First-principles data

With r²SCAN+SOC, we obtain for La₄SbP₂Se [P2/m] a density of states within about 0.2 eV of the Fermi level of 0.305 states/eV per atom.
Calculations on Ti₃HfC₄ [Cmmm] (biaxially strained by -1% in the (001) plane) with TM yield a density of states within about 0.2 eV of the Fermi level of 0.145 states/eV per atom, an energy relative to the unstrained cell of 3.956 meV/atom and a mean in-plane stress, positive in tension of -5.746 GPa.
Calculations on CaRuNiGa₂ [I4̄m2] with HSEsol yield a density of states within about 0.2 eV of the Fermi level of 0.176 states/eV per atom.
With PBEsol, we obtain for MgSc₂Pd₃ [P4/mmm] (under 10 GPa pressure) (remark: doubtful) a density of states within about 0.2 eV of the Fermi level of 0.474 states/eV per atom.